Simulation summary

| Crystal | Space group | Case | Functional | Result |
|---|---|---|---|---|
| ZrFe$_{5}$B$_{2}$ | Immm | spins ferromagnetic | DFT-LDA | formation energy from the elements -0.41 eV per atom |
| Nb$_{2}$P$_{3}$ | P-6m2 | - | GGA-PBEsol | mean atomic volume 16.4 Å^3/atom |